Calculated properties

With PBEsol, we obtain for Ta2TiNb3W8Cr2 (Pm) a unit-cell volume (Z = 1) of 250.5 Å³.
Calculations on Hf3O8Sn (P2) with r2SCAN yield a unit-cell volume (Z = 1) of 145.9 Å³ and a volume per atom of 12.16 Å³.
Calculations on Ca3Mn4O8 (R-3m) with r2SCAN yield a unit cell volume (hexagonal axes) of 555.3 Å³ and a number of atoms in the cell of 45.
With r2SCAN, we obtain for KSe4Ta2 (Imm2) a unit cell volume (14 atoms) of 357.7 Å³ and a volume per atom of 25.55 Å³.
Calculations on ordered Ga0.2Al0.8As0.6P0.4 (R3m) with LDA yield a unit cell volume (hexagonal axes) of 639.7 Å³ and a number of atoms in the cell of 30.
With HSE06, we obtain for BBa2Be2C6CsO18 (I-42d) a volume of the unit cell of 1598 Å³ and a number of formula units Z of 4.
With MACE-MPA-0 (machine-learned potential), we obtain for FeCo5Mg2 (I4/mmm) a unit cell volume of 202.2 Å³, a number of atoms in the cell of 16 and a volume per atom of 12.63 Å³.
Calculations on Lu7AgGe4O20 (C2/c) with r2SCAN yield a conventional cell volume (Z = 8) of 3415 Å³.